Simulation summary

Formula  Space group  Case  Theory  Remark  Result
m-hafnium oxide  -  complex of a Si-on-Hf substitution and a N-on-O substitution  HSE06 hybrid DFT  the host may rearrange around N_O(+3)  complex binding energy ((N_O–Si_Hf)••• formed from N_O••• + Si_Hf×, positive = bound) 2.82 eV
anatase titanium dioxide  -  complex of a Nb-on-Ti substitution and a Mg-on-Ti substitution  r2SCAN meta-GGA  the host may rearrange around Mg_Ti–Nb_Ti(+1)  complex binding energy ((Mg_Ti–Nb_Ti)• formed from Mg_Ti× + Nb_Ti•, positive = bound) 0.16 eV
hexagonal La2O3  P-3m1  vacancy of La next to a vacancy of O  HSE06 hybrid DFT  -  complex binding energy (EF at midgap, positive = bound) 1.38 eV
HZO  Pc  complex of a Ta-on-Hf substitution and a Sc-on-Hf substitution, ordered alloy  PBE0  some electrons of Sc_Hf–Ta_Hf(-5) may be the host's own; some electrons of Ta_Hf(-4) may be the host's own  complex binding energy ((Sc_Hf–Ta_Hf)′′′′′ formed from Sc_Hf′ + Ta_Hf′′′′, positive = bound) -0.39 eV
C  Fd-3m  S on C's site next to S on C's site  HSE06 hybrid DFT  -  complex binding energy ((S_C–S_C)•• formed from S_C• + S_C•, positive = bound) 0.21 eV; complex binding energy ((S_C–S_C)• formed from S_C× + S_C•, positive = bound) 1.09 eV; complex binding energy ((S_C–S_C)× formed from S_C× + S_C×, positive = bound) 1.64 eV; complex binding energy ((S_C–S_C)′ formed from S_C′ + S_C×, positive = bound) 2.88 eV; complex binding energy ((S_C–S_C)′′ formed from S_C′ + S_C′, positive = bound) 3.12 eV
alpha-quartz SiO2  P3221  Al on Si's site next to interstitial Na  r2SCAN meta-GGA  the host may rearrange around Al_Si–Na_i(-2); some electrons of Al_Si–Na_i(-2) may be the host's own; the host may rearrange around Na_i(-1)  complex binding energy ((Al_Si–Naᵢ)′′ formed from Al_Si′ + Naᵢ′, positive = bound) -0.27 eV